First-principles data

SrAgSi2 (space group Cmcm); DFT (r2SCAN); free-carrier plasma frequency: 3.95 eV; root-mean-square Fermi velocity: 7.26 ×10⁵ m/s; electrical resistivity times electron MFP: 24.0 ×10⁻¹⁶ Ω m²; minimum plasma energy ħω_p: 3.01 eV; maximum plasma frequency: 4.35 eV; product of resistivity and electron mean free path along the most favourable axis: 19.5 ×10⁻¹⁶ Ω m²
Pd4Sb (space group Cmmm); DFT (r2SCAN); free-carrier plasma frequency: 5.59 eV; root-mean-square Fermi velocity: 6.86 ×10⁵ m/s; electrical resistivity times electron MFP: 11.5 ×10⁻¹⁶ Ω m²; minimum plasma energy ħω_p: 5.22 eV; maximum plasma frequency: 6.25 eV; product of resistivity and electron mean free path along the most favourable axis: 9.83 ×10⁻¹⁶ Ω m²
Zr-Rh-Pd compound Zr2RhPd (space group Amm2); DFT (r2SCAN); free-carrier plasma frequency: 4.12 eV; root-mean-square Fermi velocity: 3.95 ×10⁵ m/s; electrical resistivity times electron MFP: 12.2 ×10⁻¹⁶ Ω m²; minimum plasma energy ħω_p: 3.63 eV; maximum plasma frequency: 4.41 eV; product of resistivity and electron mean free path along the most favourable axis: 11.1 ×10⁻¹⁶ Ω m²
Ba-Ag-Cd compound BaAgCd2 (space group Cmcm); DFT (r2SCAN); free-carrier plasma frequency: 3.90 eV; root-mean-square Fermi velocity: 6.21 ×10⁵ m/s; electrical resistivity times electron MFP: 22.0 ×10⁻¹⁶ Ω m²; minimum plasma energy ħω_p: 2.70 eV; maximum plasma frequency: 4.42 eV; product of resistivity and electron mean free path along the most favourable axis: 15.9 ×10⁻¹⁶ Ω m²
Hf4ZnC2As (space group P-6m2); DFT (r2SCAN); free-carrier plasma frequency: 4.20 eV; root-mean-square Fermi velocity: 4.55 ×10⁵ m/s; electrical resistivity times electron MFP: 13.7 ×10⁻¹⁶ Ω m²; minimum plasma energy ħω_p: 1.90 eV; maximum plasma frequency: 4.96 eV; product of resistivity and electron mean free path along the most favourable axis: 9.94 ×10⁻¹⁶ Ω m²
calcium nickel germanide (CaNi4Ge) (space group Cmmm); DFT (r2SCAN); free-carrier plasma frequency: 3.69 eV; root-mean-square Fermi velocity: 3.56 ×10⁵ m/s; electrical resistivity times electron MFP: 14.7 ×10⁻¹⁶ Ω m²; minimum plasma energy ħω_p: 3.14 eV; maximum plasma frequency: 4.08 eV; product of resistivity and electron mean free path along the most favourable axis: 13.1 ×10⁻¹⁶ Ω m²
strontium platinum arsenide (SrPt3As) (space group P4mm); DFT (r2SCAN); free-carrier plasma frequency: 4.69 eV; root-mean-square Fermi velocity: 5.03 ×10⁵ m/s; electrical resistivity times electron MFP: 13.1 ×10⁻¹⁶ Ω m²; minimum plasma energy ħω_p: 4.17 eV; maximum plasma frequency: 5.59 eV; product of resistivity and electron mean free path along the most favourable axis: 10.3 ×10⁻¹⁶ Ω m²
W-Ni-Zn compound WNi9Zn2 (space group P4/mmm); DFT (r2SCAN); free-carrier plasma frequency: 2.46 eV; root-mean-square Fermi velocity: 2.36 ×10⁵ m/s; electrical resistivity times electron MFP: 23.2 ×10⁻¹⁶ Ω m²; minimum plasma energy ħω_p: 1.19 eV; maximum plasma frequency: 2.89 eV; product of resistivity and electron mean free path along the most favourable axis: 16.3 ×10⁻¹⁶ Ω m²
La6P2NSe3 (space group C2/m); r²SCAN+rVV10; free-carrier plasma frequency: 3.45 eV; root-mean-square Fermi velocity: 5.48 ×10⁵ m/s; electrical resistivity times electron MFP: 23.5 ×10⁻¹⁶ Ω m²; minimum plasma energy ħω_p: 3.04 eV; maximum plasma frequency: 3.68 eV; product of resistivity and electron mean free path along the most favourable axis: 21.3 ×10⁻¹⁶ Ω m²
AgCu3Co4O12 (space group Im-3); r²SCAN+U; free-carrier plasma frequency: 1.58 eV; root-mean-square Fermi velocity: 1.25 ×10⁵ m/s; electrical resistivity times electron MFP: 26.0 ×10⁻¹⁶ Ω m²; spin polarization of the current: -99 %